crystal; space group; system; functional; result
Ga5Al2P3Sb4; R3m; +3% biaxial strain parallel to (0001), zero out-of-plane strain; PBEsol; lowest optical phonon at the zone centre (negative if imaginary) 29.65 cm⁻¹
Be2HgZnSe4; P3m1; -; PET-OMat-S+D3(BJ) (machine-learned potential); lowest optical phonon at the zone centre (negative if imaginary) 23.11 cm⁻¹
VPtGe; P21/m; -; r2SCAN; lowest optical phonon at the zone centre (negative if imaginary) 99.49 cm⁻¹
Nb5Pt3; Cmmm; -; PBEsol; lowest optical phonon at the zone centre (negative if imaginary) 67.26 cm⁻¹
CsInMo2O8; P-3m1; keeping the RbInMo2O8 lattice; SevenNet-0 (machine-learned potential); lowest optical phonon at the zone centre (negative if imaginary) -64.72 cm⁻¹
Li2BaGeSe2S2; Fmm2; -; PET-OMAD-S (machine-learned potential); lowest optical phonon at the zone centre (negative if imaginary) 64.87 cm⁻¹
Mo3Ni; Pm-3n; -; PET-OMat-S (machine-learned potential); lowest optical phonon at the zone centre (negative if imaginary) 105.5 cm⁻¹
ordered Sn0.75Si0.25O2; Cmmm; -; r2SCAN; "lowest optical phonon at the zone centre (negative if imaginary) 132.2 cm⁻¹; mean lattice thermal conductivity at 300 K 26.27 W/(m K); mean lattice thermal conductivity at 300 K with a single isotope of each element 27.34 W/(m K)"
Ti3Cd2; R-3m; -; PBEsol; lowest optical phonon at the zone centre (negative if imaginary) 99.36 cm⁻¹
LaBiRuAlO6; R3; at p = 6 GPa; SevenNet-0 (machine-learned potential); lowest optical phonon at the zone centre (negative if imaginary) 103.3 cm⁻¹
ordered Hf0.5Ti0.5Al; P4/mmm; -; r2SCAN; lowest optical phonon at the zone centre (negative if imaginary) 216.4 cm⁻¹
RbBrCl2; R-3m; -; r2SCAN; lowest optical phonon at the zone centre (negative if imaginary) 60.75 cm⁻¹
ordered Ca0.75Sr0.25O; Cmmm; -; MACE-MPA-0 (machine-learned potential); lowest optical phonon at the zone centre (negative if imaginary) 136.4 cm⁻¹
AgAuSn; I4mm; -; HISS; lowest optical phonon at the zone centre (negative if imaginary) 67.77 cm⁻¹
Ca2RuIrGaSi; Pmm2; +6.75% shear deformation between [010] and [100]; HSE06; lowest optical phonon at the zone centre (negative if imaginary) 124.5 cm⁻¹
TiSn2O6; P-31m; keeping the ZrSn2O6 lattice; HSE06; lowest optical phonon at the zone centre (negative if imaginary) -140.4 cm⁻¹
ordered Ba0.25Sr0.5Ca0.25S; P2/m; -; PET-MAD-S 1.6+D3(BJ) (machine-learned potential); "lowest optical phonon at the zone centre (negative if imaginary) 82.13 cm⁻¹; mean lattice thermal conductivity at 300 K 5.337 W/(m K); mean lattice thermal conductivity at 300 K with a single isotope of each element 5.374 W/(m K)"
TaNb3C2N2; P-6m2; -; PET-OMat-S (machine-learned potential); lowest optical phonon at the zone centre (negative if imaginary) 95.44 cm⁻¹
RbBiSTe; R3m; -; r2SCAN; "lowest optical phonon at the zone centre (negative if imaginary) 47.26 cm⁻¹; mean electronic relative permittivity 8.533; long-wavelength refractive index (mean over directions) 2.921"
TaNiGa; F-43m; +2% biaxial strain in the (001) plane; optB88-vdW; lowest optical phonon at the zone centre (negative if imaginary) 176.5 cm⁻¹
BeCuGaTe3; Cm; -; HSE06; lowest optical phonon at the zone centre (negative if imaginary) 58.12 cm⁻¹
NbVW; Imma; -; PBEsol; "lowest optical phonon at the zone centre (negative if imaginary) 135.5 cm⁻¹; electron-phonon coupling constant λ 0.263; electrons' mean free path at 300 K 11.04 nm"
SnPbGe4S2Te4; Cm; -1.5% biaxial strain in the (001) plane; PBEsol; lowest optical phonon at the zone centre (negative if imaginary) 41.91 cm⁻¹
ZrPtPdZn; Imm2; on the lattice of ZrPtNiZn; HSEsol; lowest optical phonon at the zone centre (negative if imaginary) 110.1 cm⁻¹